Computed values

Compound, Symmetry, Method, Remark, Magnetic moment [μB per formula unit]
alpha-CoV2O6, C2/m, r2SCAN+U, the magnetic order is undecided, 0.00
NaMnF3, Pnma, AM05, in its own antiferromagnetic order, 0.00